{"formula": "monoclinic Ca1 H1 Na1 O4 Si1", "sg": "No. 4", "xc": "DFT (r2SCAN)", "isochoric heat capacity (50 K) [J/(mol K)]": 19.2, "isochoric heat capacity (100 K) [J/(mol K)]": 56.0, "isochoric heat capacity (200 K) [J/(mol K)]": 104.0, "isochoric heat capacity (298 K) [J/(mol K)]": 129.6, "isochoric heat capacity (600 K) [J/(mol K)]": 167.2, "isochoric heat capacity (1000 K) [J/(mol K)]": 184.0}
{"formula": "orthorhombic Na3Ca2BiO6 (sodium calcium bismuth oxide)", "sg": "No. 70", "xc": "DFT (r2SCAN)", "vibrational entropy (50 K) [J/(mol K)]": 13, "vibrational entropy (100 K) [J/(mol K)]": 59, "vibrational entropy (200 K) [J/(mol K)]": 169, "vibrational entropy (298 K) [J/(mol K)]": 262, "vibrational entropy (600 K) [J/(mol K)]": 451, "vibrational entropy (1000 K) [J/(mol K)]": 600}
{"formula": "trigonal intermetallic Li3PrBi2", "sg": "No. 164", "xc": "DFT (r2SCAN)", "remark": "4f levels left out", "energy above hull [meV/atom]": 0.0, "states at Fermi level [per eV per atom]": 0.03, "unenhanced Sommerfeld coefficient [mJ/(mol K²)]": 0.36, "density [g/cm³]": 6.68, "formation energy with spin-orbit coupling [eV/atom]": -0.825}
{"formula": "hexagonal intermetallic Y3AgAu2In3", "sg": "No. 189", "xc": "DFT (r2SCAN)", "energy above hull [meV/atom]": 0.0, "cohesive energy [eV/atom]": 4.02, "states at Fermi level [per eV per atom]": 0.33, "unenhanced Sommerfeld coefficient [mJ/(mol K²)]": 7.11, "density [g/cm³]": 8.99, "formation energy with spin-orbit coupling [eV/atom]": -0.788}
{"formula": "cubic intermetallic Ca2AuSn", "sg": "No. 225", "xc": "DFT (r2SCAN)", "energy above hull [meV/atom]": 50, "cohesive energy [eV/atom]": 3.47, "states at Fermi level [per eV per atom]": 0.47, "unenhanced Sommerfeld coefficient [mJ/(mol K²)]": 4.40, "density [g/cm³]": 6.36, "formation energy with spin-orbit coupling [eV/atom]": -0.749}
{"formula": "monoclinic As3 Ge1 S2 Sc6", "sg": "No. 12", "xc": "DFT (r2SCAN)", "energy above hull [meV/atom]": 13, "cohesive energy [eV/atom]": 5.22, "states at Fermi level [per eV per atom]": 0.21, "unenhanced Sommerfeld coefficient [mJ/(mol K²)]": 5.9, "density [g/cm³]": 4.43}
{"formula": "orthorhombic VCrP (vanadium chromium phosphide)", "sg": "No. 46", "xc": "DFT (r2SCAN)", "energy above hull [meV/atom]": 15, "cohesive energy [eV/atom]": 4.49, "states at Fermi level [per eV per atom]": 0.56, "unenhanced Sommerfeld coefficient [mJ/(mol K²)]": 3.96, "density [g/cm³]": 6.23}
{"formula": "trigonal Ca2YSe3 (calcium yttrium selenide)", "sg": "No. 164", "case": "temperature: 300", "xc": "PET-OMAD, anharmonic (SCPH), at 300 K, on a structure that the potential relaxed and DFT didn't", "volume at 300 K by SCPH in a learned potential [Å³ per atom]": 24.57, "vibrational entropy at 300 K by SCPH in a learned potential [J/(mol K)]": 211.8}
{"formula": "monoclinic Sc4Mn2Zn3C3 (scandium manganese zinc carbide)", "sg": "No. 15", "xc": "DFT (r2SCAN)", "energy above hull [meV/atom]": 70, "cohesive energy [eV/atom]": 4.56, "states at Fermi level [per eV per atom]": 0.27, "unenhanced Sommerfeld coefficient [mJ/(mol K²)]": 7.6, "density [g/cm³]": 4.93}
{"formula": "rhombohedral Na4Cr3USe8 (sodium chromium uranium selenide)", "sg": "No. 166", "xc": "DFT (r2SCAN)", "energy above hull [meV/atom]": 31, "cohesive energy [eV/atom]": 3.73, "states at Fermi level [per eV per atom]": 0.17, "unenhanced Sommerfeld coefficient [mJ/(mol K²)]": 6.4, "density [g/cm³]": 5.19, "formation energy with spin-orbit coupling [eV/atom]": -1.201}
{"formula": "monoclinic Pt2Bi3Te (platinum bismuth telluride)", "sg": "No. 4", "xc": "r²SCAN+rVV10", "energy above hull [meV/atom]": 9, "cohesive energy [eV/atom]": 4.04, "states at Fermi level [per eV per atom]": 0.43, "unenhanced Sommerfeld coefficient [mJ/(mol K²)]": 6.06, "density [g/cm³]": 12.59, "formation energy with spin-orbit coupling [eV/atom]": -0.242}
{"formula": "V2AlC", "sg": "R-3m", "xc": "PBEsol+DMFT", "electronic heat capacity coefficient γ [mJ/(mol K²)]": 10.204, "measured": "V2AlC (MAX phase, P63/mmc): Sommerfeld coefficient 9.08 mJ/(mol K²) (low-temperature heat capacity)"}
{"formula": "monoclinic ZrMoS4 (zirconium molybdenum sulfide)", "sg": "No. 6", "xc": "PBEsol+DMFT", "electronic heat capacity coefficient γ [mJ/(mol K²)]": 12.366}
{"formula": "cubic intermetallic TiCoPdAl", "sg": "No. 216", "xc": "DFT (r2SCAN)", "energy above hull [meV/atom]": 32, "cohesive energy [eV/atom]": 4.93, "states at Fermi level [per eV per atom]": 0.39, "unenhanced Sommerfeld coefficient [mJ/(mol K²)]": 3.72, "density [g/cm³]": 7.18}
{"formula": "orthorhombic intermetallic BaRh3Pb6", "sg": "No. 63", "xc": "DFT (r2SCAN)", "energy above hull [meV/atom]": 0.0, "cohesive energy [eV/atom]": 3.86, "states at Fermi level [per eV per atom]": 0.42, "unenhanced Sommerfeld coefficient [mJ/(mol K²)]": 10.0, "density [g/cm³]": 10.88, "formation energy with spin-orbit coupling [eV/atom]": -0.321}
{"formula": "hexagonal intermetallic CaPd2Zn3", "sg": "No. 191", "xc": "DFT (r2SCAN)", "energy above hull [meV/atom]": 0.0, "cohesive energy [eV/atom]": 3.05, "states at Fermi level [per eV per atom]": 0.39, "unenhanced Sommerfeld coefficient [mJ/(mol K²)]": 5.58, "density [g/cm³]": 7.20}
{"formula": "HfCrN", "sg": "P4/nmm", "case": "(100) surface, 6.2 Å film", "xc": "PBEsol+DMFT", "electronic heat capacity coefficient γ [mJ/(mol K²)]": 9.285}
{"formula": "orthorhombic BaSm2NiO5 (barium samarium nickel oxide)", "sg": "No. 71", "xc": "r²SCAN+U", "vibrational entropy (50 K) [J/(mol K)]": 21.6, "vibrational entropy (100 K) [J/(mol K)]": 69.3, "vibrational entropy (200 K) [J/(mol K)]": 160.2, "vibrational entropy (298 K) [J/(mol K)]": 230.4, "vibrational entropy (600 K) [J/(mol K)]": 373.5, "vibrational entropy (1000 K) [J/(mol K)]": 485.1}
{"formula": "monoclinic intermetallic Ca4Mg3Ir2", "sg": "No. 12", "xc": "DFT (r2SCAN)", "energy above hull [meV/atom]": 45, "cohesive energy [eV/atom]": 3.38, "states at Fermi level [per eV per atom]": 0.53, "unenhanced Sommerfeld coefficient [mJ/(mol K²)]": 11.34, "density [g/cm³]": 4.34, "formation energy with spin-orbit coupling [eV/atom]": -0.279}
{"formula": "monoclinic Au1 Ba2 La1 O6", "sg": "No. 7", "xc": "r²SCAN, harmonic", "vibrational entropy at 298 K by r2SCAN [J/(mol K)]": 283, "highest phonon at Γ without the LO shift by r2SCAN [cm⁻¹]": 956, "most imaginary phonon (negative, or 0 if there is none) by r2SCAN [cm⁻¹]": 0, "lowest optical phonon at Γ (negative if imaginary) by r2SCAN [cm⁻¹]": 39, "mean phonon frequency by r2SCAN [cm⁻¹]": 266, "zero-point energy by r2SCAN [meV per atom]": 49.5}
{"formula": "monoclinic MnRe2O8 (manganese(II) perrhenate)", "sg": "No. 12", "xc": "r²SCAN+U+rVV10", "isochoric heat capacity (50 K) [J/(mol K)]": 56, "isochoric heat capacity (100 K) [J/(mol K)]": 111, "isochoric heat capacity (200 K) [J/(mol K)]": 170, "isochoric heat capacity (298 K) [J/(mol K)]": 201, "isochoric heat capacity (600 K) [J/(mol K)]": 246, "isochoric heat capacity (1000 K) [J/(mol K)]": 263}
{"formula": "cubic RuPdP (ruthenium palladium phosphide)", "sg": "No. 216", "xc": "PET-OMAD-S (machine-learned potential)", "lowest optical phonon at the zone centre (negative if imaginary) [cm⁻¹]": 241.1, "mean linear thermal expansion coefficient at 300 K [10⁻⁶/K]": 7.573, "mean Grüneisen parameter at 300 K": 1.916, "heat capacity at constant pressure at 300 K [J/(mol K)]": 67.98, "entropy at 298.15 K [J/(mol K)]": 80.34}
{"formula": "hexagonal intermetallic Ti2FeZn3", "sg": "No. 194", "case": "double counting: fixed, bands: r2scan, kelvin: 600", "xc": "r²SCAN+DMFT at 600 K with a fixed double counting", "magnetic ions' share of the states at the poorer edge of the gap by DMFT, taken as 0 if there is no gap or a wide band sets it [%]": 0.00, "electronic heat capacity coefficient by DMFT [mJ/(mol K²)]": 35.4}
{"formula": "orthorhombic intermetallic BaCa2Au", "sg": "No. 71", "xc": "DFT (r2SCAN)", "energy above hull [meV/atom]": 83, "cohesive energy [eV/atom]": 2.81, "states at Fermi level [per eV per atom]": 0.82, "unenhanced Sommerfeld coefficient [mJ/(mol K²)]": 7.72, "density [g/cm³]": 4.63, "formation energy with spin-orbit coupling [eV/atom]": -0.409}
{"formula": "tetragonal SrMnFeAs2 (strontium manganese iron arsenide)", "sg": "No. 119", "xc": "DFT (r2SCAN)", "energy above hull [meV/atom]": 39, "cohesive energy [eV/atom]": 3.83, "states at Fermi level [per eV per atom]": 0.08, "unenhanced Sommerfeld coefficient [mJ/(mol K²)]": 0.95, "density [g/cm³]": 5.56}
{"formula": "rhombohedral ScAlCr2O6 (scandium aluminum chromium oxide)", "sg": "No. 146", "xc": "r²SCAN+U", "isochoric heat capacity (50 K) [J/(mol K)]": 8, "isochoric heat capacity (100 K) [J/(mol K)]": 43, "isochoric heat capacity (200 K) [J/(mol K)]": 126, "isochoric heat capacity (298 K) [J/(mol K)]": 176, "isochoric heat capacity (600 K) [J/(mol K)]": 227, "isochoric heat capacity (1000 K) [J/(mol K)]": 241}
{"formula": "tetragonal intermetallic Ba5MgIn4", "sg": "No. 123", "xc": "DFT (r2SCAN)", "energy above hull [meV/atom]": 71, "cohesive energy [eV/atom]": 2.58, "states at Fermi level [per eV per atom]": 0.76, "unenhanced Sommerfeld coefficient [mJ/(mol K²)]": 17.8, "density [g/cm³]": 4.93}
{"formula": "rhombohedral intermetallic YRh2Ga", "sg": "No. 166", "xc": "DFT (r2SCAN)", "energy above hull [meV/atom]": 0.0, "cohesive energy [eV/atom]": 5.35, "states at Fermi level [per eV per atom]": 0.44, "unenhanced Sommerfeld coefficient [mJ/(mol K²)]": 4.12, "density [g/cm³]": 8.80}
{"formula": "monoclinic As1 In1 Te3", "sg": "No. 11", "xc": "r²SCAN+rVV10", "energy above hull [meV/atom]": 25, "cohesive energy [eV/atom]": 2.84, "states at Fermi level [per eV per atom]": 0.02, "unenhanced Sommerfeld coefficient [mJ/(mol K²)]": 0.25, "density [g/cm³]": 6.32, "formation energy with spin-orbit coupling [eV/atom]": -0.190}
{"formula": "cubic Mn4GaSe8 (manganese gallium selenide)", "sg": "No. 216", "xc": "DFT (r2SCAN)", "energy above hull [meV/atom]": 24, "cohesive energy [eV/atom]": 3.49, "states at Fermi level [per eV per atom]": 0.24, "unenhanced Sommerfeld coefficient [mJ/(mol K²)]": 7.3, "density [g/cm³]": 5.32}
{"formula": "tetragonal VGe2 (vanadium digermanide)", "sg": "No. 139", "xc": "PBEsol+DMFT", "electronic heat capacity coefficient γ [mJ/(mol K²)]": 3.660}
{"formula": "tetragonal Ag2HgI4 (silver tetraiodomercurate(II))", "sg": "No. 82", "xc": "r²SCAN+rVV10", "isochoric heat capacity (50 K) [J/(mol K)]": 116.9, "isochoric heat capacity (100 K) [J/(mol K)]": 154.7, "isochoric heat capacity (200 K) [J/(mol K)]": 169.4, "isochoric heat capacity (298 K) [J/(mol K)]": 172.2, "isochoric heat capacity (600 K) [J/(mol K)]": 174.3, "isochoric heat capacity (1000 K) [J/(mol K)]": 174.3, "measured": "heat capacity 47.4 cal/(mol K) (298 K)"}